DFT results

GeO8P2Sr (C2/m) ((001) plane strained biaxially by +1.2%) was studied in DFT-r2SCAN, where its lattice constant a equals 7.946 Å, its lattice constant b equals 5.150 Å, its lattice constant c equals 7.301 Å, its density equals 3.902 g/cm³, its mean distance to the nearest neighbour equals 1.646 Å and its shortest distance from P to its first shell of neighbours equals 1.504 Å.

Within HSEsol, iodine incorporated on the selenium sublattice (2-fold site) in a sheet of GaSe2 (1 out of 48) is found to have a net spin moment of the cell of 1 μB and a largest spin moment on one atom of 0.227 μB.

LiNaNb2Se4 (P-3m1) was studied in DFT-r2SCAN, where its rms displacement at 298 K (Se, c) equals 0.072 Å and its rms displacement at 298 K (Se, perpendicular to c) equals 0.077 Å.

SrCaPt2Sn4 (Amm2) was studied in DFT-r2SCAN, where its colour CIELAB (L*) equals 76, its colour CIELAB (a*) equals -1, its colour CIELAB (b*) equals -1 and its colour CIELAB (C*) equals 2.

Within DFT-r2SCAN, AsRhTi (F-43m) (absolute temperature 300 K) is found to have a frequency below which heat is carried (50%) of 89 cm-1 and a frequency below which heat is carried (90%) of 162 cm-1.

Within HSE06+BSE, CaO ((110) plane strained biaxially by -1.2%) is found to have a binding energy of the lowest direct exciton of 0.458 eV, an energy of the lowest bright exciton of 5.157 eV and a refractive index at 589 nm with excitons of 2.006. Experimentally, unstrained CaO (cubic, Fm-3m) has a refractive index of 1.838 (at 589 nm, 298 K).

La6Pd2N (P21/c) was studied in DFT-r2SCAN, where its field gradient Vzz (N) equals -0.49 ×10²¹ V/m², its field gradient's asymmetry (N) equals 0.66, its quadrupole coupling size (N) equals 0.241 MHz and its highest NQR line (N) equals 0.220 MHz.

Au4Mg3 (I4/mmm) was studied in DFT-r2SCAN, where its permittivity at 633 nm (ε1) equals -21 and its permittivity at 633 nm (ε2) equals 12.

Within DFT-r2SCAN, Au2SiBi (R-3m) is found to have a states at the Fermi level of 0.39 per eV per atom.

BrCl2CrTl (P4/mmm) was studied in r2SCAN+U+rVV10, where its reflectance (450 nm) equals 11 %, its reflectance (550 nm) equals 7 %, its reflectance (633 nm) equals 4 % and its reflectance (650 nm) equals 4 %.

Within HSE06 + SOC, hole-type charge carriers in AlAuTe2 (Ibam) is found to have a highest power factor over relaxation time (with a coefficient of at least 100 microvolt per K, 600 K) of 9.7 ×10¹⁰ W/(m K² s).

Within DFT-PBEsol, neutral antisite germanium on the tin sublattice (next to 1 Ge and 3 Sn) in GeSi2Sn3 (Cm) (supercell size: 36 atoms, reference: pure elements) is found to have a formation energy of 0.00 eV.

As2O6Tl3Y (P-3m1) was studied in DFT-r2SCAN, where its electron mass (in the ab plane) equals 2.4 m_e and its electron mass (along c) equals 4.0 m_e.

Within DFT-r2SCAN, a (110) slab of MgOScY2 (P4/mmm) (half a layer of Y termination above ScMgO) is found to have a work function of 3.08 eV.

Within DFT-r2SCAN, Mo3W (Cmcm) is found to have a shear modulus of 137 GPa, a Young's modulus of 353 GPa, a Poisson ratio of 0.29, a density of 12.5 g/cm³, a hydrostatic bulk modulus of 285 GPa and a universal anisotropy index of 0.16.

Within r2SCAN+rVV10, AgGaTe4Zn2 (I-42m) (absolute temperature 300 K) is found to have a frequency below which heat is carried in 100 nm grains (50%) of 39 cm-1 and a frequency below which heat is carried in 100 nm grains (90%) of 94 cm-1.